| formula | space group | case | functional | remark | result | expt. |
|---|---|---|---|---|---|---|
| CdGeO3 ilmenite | R-3 | holes | r2SCAN with spin–orbit coupling | - | thermopower at 600 K for a doping level of 1e+18 cm⁻³ 881 μV K⁻¹; thermopower at 600 K for a doping level of 1e+19 cm⁻³ 683 μV K⁻¹; thermopower at 600 K for a doping level of 1e+20 cm⁻³ 485 μV K⁻¹; thermopower at 600 K for a doping level of 1e+21 cm⁻³ 288 μV K⁻¹ | - |
| Cu7Ti10S20 | Cm | - | DFT (r2SCAN) | - | average volume per atom 17.5 Å^3/atom | - |
| NbMn4Al | F-43m | - | DFT (r2SCAN) | - | main component Vzz of the EFG tensor at Nb -2.43 ×10²¹ V/m²; Nb quadrupolar asymmetry parameter ηQ 0.00; magnitude of e²qQ/h at the Nb site 18.8 MHz; Nb NQR frequency ν_NQR (highest line) 3.13 MHz; main component Vzz of the EFG tensor at Mn -3.17 ×10²¹ V/m²; Mn quadrupolar asymmetry parameter ηQ 0.84 | - |
| Hf6CrSn2 | P-62m | - | DFT (r2SCAN) | - | calculated E_gap 0.00 eV | - |
| TlAgCdTe3 | Cm | - | Boltzmann equation in r2SCAN+rVV10 | without scattering by electrons | ratio of largest to smallest principal lattice thermal conductivity at 300 K from the phonon Boltzmann equation at the r²SCAN level 1.13; lattice thermal conductivity along the least conductive direction at 300 K (BTE, r2SCAN) 1.34 W/m·K; average lattice thermal conductivity at 300 K (r2SCAN+rVV10) 1.43 W/m·K | - |
| zinc aluminate (ZnAl2O4) | P-42m | - | DFT (PBEsol) | - | lowest zone-centre optic mode frequency (negative when imaginary) 162.1 cm-1 | - |
| YPtP | P-6m2 | - | hybrid DFT (HSE06) | - | density of electronic states g(E) within roughly 0.2 eV on either side of the Fermi level 0.293 states/eV per atom; average Fermi velocity 6.665 10⁵ m/s | - |
| a-O0.5714In0.1429Ga0.1429Zn0.1429 | - | Tl replacing Ga, mean over sites | hybrid DFT (HSE06) | this method failed its lab check; a learned potential made the glass | effective electron–electron correlation energy U (charge state -1) -0.75 eV | - |
| LiBaGaF6 | P312 | - | DFT (r2SCAN) | - | distance to the convex hull 14 meV per atom; E_coh per atom 4.74 eV/atom; D_calc 4.17 g/cm³ | - |
| RhPd2In3 | P4/mmm | - | DFT (r2SCAN) | - | ħω_p (intraband, unscreened) 6.19 eV; smallest principal value of unscreened ħω_p 5.95 eV; ħω of the lowest plasmon 11.86 eV; Q_LSP (−ε′/ε″) at 633 nm 0.44; solar absorptance αs (opaque) 36 %; luminous transmittance T_lum for a 10 nm thin film 45 % | - |
| wurtzite gallium mononitride | - | (10-10) biaxial strain, ε∥ = +3%, ε⊥ = 0 | DFT (PBEsol) | - | lowest zone-centre optic mode frequency (negative when imaginary) 136.8 cm-1; one-third of the trace of the high-frequency dielectric tensor 6.316; n_avg (long-wavelength limit, mean over directions) 2.513 | unstrained GaN (P63mc): refractive index = 2.6 (at 400 nm); unstrained GaN (hexagonal, P63mc): electronic permittivity = 5.35 (298 K) |
| Y4ZrZn5 | P4/mmm | - | DFT (r2SCAN) | - | ΔEf -0.36 eV/atom | - |
| Zr2TaPd | P4/mmm | - | DFT (r2SCAN) | - | distance between the nearest zirconium and palladium atoms 2.92 Å; distance between the nearest zirconium and tantalum atoms 2.95 Å | - |
| Y2H3F | Pn-3m | - | DFT (r2SCAN) | - | magnetic moment per atom 0.00 μB per atom | - |
| Ta2NbW | P4/mmm | - | DFT (r2SCAN) | - | imaginary part of the interband dielectric function at 0.5 eV 44; imaginary part of the interband dielectric function at 0.75 eV 32; imaginary part of the interband dielectric function at 1 eV 14; imaginary part of the interband dielectric function at 1.25 eV 12; imaginary part of the interband dielectric function at 1.5 eV 14; imaginary part of the interband dielectric function at 2 eV 15 | - |
| Cu3PSe2S2 | Pmn2_1 | N-on-Se substitution (N_Se), Wyckoff position 2a at (0, 0.14, 0.61), chemical potentials most favourable to the defect | r2SCAN with HSE06 band edges | - | E_form at the VBM (q = 0) 2.13 eV; E_form at the VBM (q = -1) 2.19 eV | - |
| La2MgAu3Sn4 | P-4m2 | - | DFT (r2SCAN) | - | mean interband ε″ (800–2500 nm) 28 | - |
| cobalt digermanide (CoGe2) | Pnnm | - | DFT (r2SCAN) | - | reflectivity (450 nm) 53 %; reflectivity (550 nm) 52 %; reflectivity (633 nm) 50 %; reflectivity (650 nm) 49 % | - |
| CaAu4Ga4 | P4_2/nmc | - | DFT (r2SCAN) | - | magnitude of e²qQ/h at the Ga site 10.3 MHz; Ga NQR frequency ν_NQR (highest line) 5.58 MHz | - |
| indium β-alumina (InAl11O17) | - | - | hybrid DFT (HSE06) | - | calculated lowest direct bandgap 4.80 eV; calculated energy gap including spin-orbit interaction 4.72 eV; D_calc 3.67 g/cm³; E_hull (compound itself excluded from the hull) 29 meV per atom | - |
| ScTiNi2H6 | Amm2 | - | DFT (r2SCAN) | - | main component Vzz of the EFG tensor at Sc -1.78 ×10²¹ V/m²; Sc quadrupolar asymmetry parameter ηQ 0.50; magnitude of e²qQ/h at the Sc site 9.49 MHz; Sc NQR frequency ν_NQR (highest line) 1.98 MHz; main component Vzz of the EFG tensor at Ti 1.40 ×10²¹ V/m²; Ti quadrupolar asymmetry parameter ηQ 0.52 | - |
| nepheline (KNa3Al4Si4O16) | - | - | DFT (r2SCAN) | - | calculated E_gap 5.35 eV | - |
| HfFe4Ge2 | P4_2/mnm | - | DFT (r2SCAN) | - | Hf atomic magnetic moment μ(Hf) -0.19 μ_B; Fe atomic magnetic moment μ(Fe) 2.58 μ_B | - |
| NbPd6Bi | P4/mmm | - | DFT (r2SCAN) | - | reflectivity (450 nm) 57 %; reflectivity (550 nm) 61 %; reflectivity (633 nm) 59 %; reflectivity (650 nm) 59 % | - |